tetragonal La3MgIn12 [P4/mmm, no. 123] by r²SCAN -> plasma energy ħω_p 4.57 eV, Fermi velocity vF (rms) 7.20 ×10⁵ m/s, resistivity–mean free path product (ρλ) 18.5 ×10⁻¹⁶ Ω m², plasma frequency along the direction where it is lowest 3.44 eV, maximum plasma frequency 5.04 eV, ρ0λ along the best axis 15.9 ×10⁻¹⁶ Ω m²
V2Mo4Ge3C3 [C2/c] by r²SCAN -> plasma energy ħω_p 4.43 eV, Fermi velocity vF (rms) 4.26 ×10⁵ m/s, resistivity–mean free path product (ρλ) 11.1 ×10⁻¹⁶ Ω m², plasma frequency along the direction where it is lowest 3.72 eV, maximum plasma frequency 4.78 eV, ρ0λ along the best axis 9.21 ×10⁻¹⁶ Ω m²
Mg5ZnGa [P4/mmm] by r²SCAN -> plasma energy ħω_p 7.08 eV, Fermi velocity vF (rms) 10.5 ×10⁵ m/s, resistivity–mean free path product (ρλ) 10.9 ×10⁻¹⁶ Ω m², plasma frequency along the direction where it is lowest 7.01 eV, maximum plasma frequency 7.23 eV, ρ0λ along the best axis 10.7 ×10⁻¹⁶ Ω m²
trigonal Cs3CeCu2Br9 [P-3m1, no. 164] by r²SCAN+rVV10 -> plasma energy ħω_p 0.64 eV, Fermi velocity vF (rms) 0.74 ×10⁵ m/s, resistivity–mean free path product (ρλ) 146 ×10⁻¹⁶ Ω m², plasma frequency along the direction where it is lowest 0.48 eV, maximum plasma frequency 0.71 eV, ρ0λ along the best axis 132 ×10⁻¹⁶ Ω m²